Simulation summary

CsK4ReO6 (No. 12)
functional: DFT (r2SCAN)
hole mass (along [101]): 1.9 m_e
hole mass (along b): 43 m_e
hole mass (at 2° from [10−1]): 50 m_e

Li5MnOF5 (No. 187)
functional: r²SCAN+U
electron mass (in the ab plane): 0.59 m_e
electron mass (along c): 10 m_e

Ti3Rh2In3 (No. 189)
functional: DFT (r2SCAN)
absorption of a small sphere in water (400 to 700 nm): 13 μm²/μm³
absorption of a small sphere in water (700 to 1350 nm): 3.9 μm²/μm³

Fe3NiPt12 (No. 123)
functional: DFT (r2SCAN)
resistivity times mean free path along worst axis: 12.9 ×10⁻¹⁶ Ω m²
spin polarisation of current: 35 %

double perovskite NaLa2TaO6
functional: DFT (r2SCAN)
rms displacement at 298 K (Na, a): 0.093 Å
rms displacement at 298 K (Na, b): 0.090 Å
rms displacement at 298 K (Na, c): 0.088 Å
rms displacement at 298 K (La, a): 0.081 Å
rms displacement at 298 K (La, b): 0.076 Å
rms displacement at 298 K (La, c): 0.083 Å

BaTaF7 (Pa-3)
functional: r²SCAN0
volume: 13 Å³ per atom

ordered W0.875Mo0.125Se2 (No. 187), W_i
functional: hybrid DFT (HSE06)
transition level above valence band (-1/-2): 1.27 eV
transition level below conduction band (-1/-2): 0.21 eV

Be2TeSe (I-42d), Li on Be's site
functional: r²SCAN with HSE06 band edges
remark: further charges may be stable
unpaired electrons (charge 0): 1
unpaired electrons (charge -1): 0.00